At the r2SCAN level, Rb2MnH5 [P4/mmm, no. 123] (at 300 K) shows a ρc_v of 1.34 MJ/(m³ K) and a specific-heat-weighted anharmonic phonon linewidth in percent of frequency of 4.5.
According to r2SCAN, Ba2BiScO6 [Fm-3m, no. 225] (at 300 K) has a ρc_v of 2.36 MJ/(m³ K) and a third- to second-order force ratio F3/F2 in percent at classical thermal displacements of 15.